Computed values

With DFT-PBEsol, we obtain for pyrite-type AuSb2 a unit cell volume of 296.9 Å³ and a number of formula units Z of 4.

With SCAN, we obtain for Hf4CN3 (Pm-3m) a conventional cell volume of 92.56 Å³, a number of atoms in the cell of 8 and a volume per atom of 11.57 Å³.

Calculations on CdZnTe2 (P3m1) with PBEsol+D3(BJ) yield a volume of the conventional unit cell of 119.4 Å³ and a number of formula units Z of 1.

With PET-MAD-S 1.6+D3(BJ) (machine-learned potential), we obtain for HgTe (P3221) a cell volume V (Z = 3) of 189.7 Å³.